Computed values

HSE06 gives WP (tungsten phosphide) (I41md, No. 109) (remark: doubtful: it includes the strain energy of another functional's geometry) an energy difference ΔE with respect to the Pnma phase of 11.99 meV per atom.